## ordered Mg<sub>0.8</sub>Cd<sub>0.2</sub>S (space group I-4m2, no. 119), Li on the Cd site
r2SCAN with HSE06 band edges results
transition level above valence band (0/-1): 1.03 eV
transition level below conduction band (0/-1): 2.71 eV

## Mg2ZnSeS2 (space group Cmc21), Zn vacancy
DD-RSH-CAM results
transition level above valence band (0/-1): 2.12 eV
transition level below conduction band (0/-1): 2.57 eV
transition level above valence band (-1/-2): 2.14 eV
transition level below conduction band (-1/-2): 2.55 eV

## high-temperature barium metasilicate, vacancy on the Si sublattice
r2SCAN with HSE06 band edges results
transition level above valence band (+2/+1): 0.96 eV
transition level below conduction band (+2/+1): 5.42 eV
transition level above valence band (+1/0): 1.74 eV
transition level below conduction band (+1/0): 4.63 eV
transition level above valence band (0/-1): 2.31 eV
transition level below conduction band (0/-1): 4.07 eV

## ZnSn<sub>2</sub>O<sub>5</sub> (space group Cmcm, no. 63), Li on the Zn site
DD-RSH-CAM results
transition level above valence band (+1/-1): 2.02 eV
transition level below conduction band (+1/-1): 2.27 eV

## BeGeN<sub>2</sub> (space group Pna2<sub>1</sub>, no. 33), antisite Ge on the N sublattice, Wyckoff position 4a (0.09, 0.63, 0.39)
DD-RSH-CAM results
remark: further charges may be stable
transition level above valence band (0/-1): 3.42 eV
transition level below conduction band (0/-1): 2.25 eV

## ZnWN<sub>2</sub> (space group P6<sub>3</sub>/mmc, no. 194), Li on the Zn site
DFT-HSE06 results
transition level above valence band (0/-1): 0.01 eV
transition level below conduction band (0/-1): 0.95 eV

## O-Ge glass (33.3 at.% Ge, balance O), vacancy on the O site, mean value for the sites sampled
DFT-HSE06 results
remark: this method failed its lab check; a learned potential made the glass; often metastable
transition level above valence band (0/-1): 5.41 eV
transition level below conduction band (0/-1): -0.18 eV

## gallium sesquitelluride (Ga<sub>2</sub>Te<sub>3</sub>) (space group Cc, no. 9), vacancy on the Te sublattice, Wyckoff position 4a (0.13, 0.42, 0.36)
DFT-HSE06 results
remark: further charges may be stable
transition level above valence band (0/-2): 1.01 eV
transition level below conduction band (0/-2): 0.34 eV

## Ag<sub>2</sub>CdSiSe<sub>2</sub>S<sub>2</sub> (space group C2, no. 5), vacancy on the Si sublattice
DFT-HSE06 results
transition level above valence band (+2/+1): 0.62 eV
transition level below conduction band (+2/+1): 1.10 eV
transition level above valence band (-1/-2): 1.00 eV
transition level below conduction band (-1/-2): 0.72 eV

## Ca3N2 (space group R-3c), Si on N's site
DFT-HSE06 results
remark: further charges may be stable
transition level above valence band (+1/0): 0.62 eV
transition level below conduction band (+1/0): 1.10 eV

## CaAl2SiO6 (space group Cc), Al on Si's site
DD-RSH-CAM results
remark: further charges may be stable
transition level above valence band (0/-1): 2.43 eV
transition level below conduction band (0/-1): 6.28 eV

## ordered Mg<sub>0.5</sub>Zn<sub>0.5</sub>Te (space group P-4m2, no. 115), F on the Te site
DFT-HSE06 results
transition level above valence band (+1/-1): 1.88 eV
transition level below conduction band (+1/-1): 0.66 eV

## Ge3SeS2 (space group P21/m), Tb on Ge's site, site 2e at 0.12 0.25 0.15
DFT-HSE06 results
remark: further charges may be stable; 4f levels left out
transition level above valence band (+1/-1): 0.84 eV
transition level below conduction band (+1/-1): 0.06 eV

## BaSc<sub>2</sub>Te<sub>4</sub> (space group Pnma, no. 62), antisite Ba on the Sc sublattice, multiplicity 4, Wyckoff letter c, fractional position 0.06, 0.25, 0.39
DFT-HSE06 results
transition level above valence band (0/-1): 0.02 eV
transition level below conduction band (0/-1): 1.02 eV

## MgMo<sub>3</sub>S<sub>4</sub> (space group P-1, no. 2), vacancy on the Mo sublattice, on the 2i (0.46, 0.1, 0.77) site
r2SCAN with HSE06 band edges results
remark: further charges may be stable
transition level above valence band (0/-1): 0.83 eV
transition level below conduction band (0/-1): 1.06 eV
transition level above valence band (-1/-2): 1.46 eV
transition level below conduction band (-1/-2): 0.43 eV
transition level above valence band (-2/-3): 1.89 eV
transition level below conduction band (-2/-3): 0.00 eV

## CuPt-ordered In<sub>0.5</sub>Ga<sub>0.5</sub>P, antisite P on the In sublattice
DFT-HSE06 results
remark: further charges may be stable
transition level above valence band (+2/+1): 0.72 eV
transition level below conduction band (+2/+1): 0.77 eV
transition level above valence band (+1/0): 0.96 eV
transition level below conduction band (+1/0): 0.52 eV